DFT results

formula; space group; system; functional; heat-carrier mean free path (median) [nm]; median group velocity vg of the heat carriers [km/s]; median lifetime of heat-carrying phonons [ps]
Ca7H12Cl2; P-6; at 600 K; DFT (r2SCAN); 12; 3.6; 3.2
hexagonal NaBeSb; P6_3/mmc, No. 194; 600 K; DFT (r2SCAN); 13; 2.6; 4.6
monoclinic InB5O8(OH)2; C2, No. 5; 300 K; DFT (r2SCAN); 98; 4.6; 19
tetragonal BaGd2PtO5; P4/mbm, No. 127; 300 K; DFT (r2SCAN); 8.1; 2.3; 4.6
KMgH3; Pm-3m; at 300 K; DFT (r2SCAN); 74; 4.0; 14
BaSi2; P4332; at 300 K; DFT (r2SCAN); 53; 2.5; 21
monoclinic SnW2O8; P2/c, No. 13; 300 K; DFT (r2SCAN); 97; 2.5; 31
orthorhombic Sr2TbCu2GaO7; Ima2, No. 46; 600 K; DFT (r2SCAN); 4.6; 2.6; 2.1